DFT results

We ran r²SCAN on Co<sub>2</sub>ZnGa in I4/mmm, No. 139 and found that its L* value is 77, its color coordinate a* is -1, its CIELAB b* is 5 and its CIELAB chroma C* is 5. When the F-Mo pair (F<sub>i</sub>–Mo<sub>In</sub>) in bixbyite indium(III) oxide in Ia-3, No. 206 is calculated with HSE (remark: Mo_In–F_i(+2) is lower with its parts further apart; shallow levels aren't counted), the highest stable q is 2 e. When Ca122 in I4/mmm, No. 139 is calculated with r²SCAN, the d<sub>NN</sub>(Fe–As) is 2.42 angstrom and the d<sub>NN</sub>(Ca–As) is 3.20 angstrom. We ran r²SCAN on Sc<sub>7</sub>Au<sub>3</sub>N<sub>2</sub> in Cmmm, No. 65 and found that its L* value is 72, its color coordinate a* is -5, its CIELAB b* is 5 and its CIELAB chroma C* is 7.